PET-OMat-S (machine-learned potential) gives MnFe2In (Fm-3m) (remark: not the ground state) a lowest q = 0 optical phonon frequency ν_opt (minus sign if imaginary) of 191.6 cm⁻¹.
r²SCAN+rVV10 shifted to the HSE06 gap gives AgH2Cl4 (#2) a refractive index in the long-wavelength limit of 2.09, an optical dielectric constant of 4.39, a RI at 589 nm of 1.52, a long-wavelength birefringence of 0.761, an optical anisotropy Δn (589 nm) of 0.913 and a lowest photon energy with direct absorption coefficient α_dir ≥ 1 μm⁻¹ of 1.64 eV.
r²SCAN + SOC gives Mg3TcH7 (P63/mmc) a magnitude of the valence-band spin splitting of 0.00 meV, a spin-splitting parameter α of the valence band of 0.00 eV Å, a conduction-band spin splitting Δc of 0.00 meV and a linear spin-splitting coefficient of the conduction band of 0.00 eV Å.
DFT (PBEsol) predicts that Be2CdHgSe4 (#82) has a formation energy per atom of -0.57 eV per atom.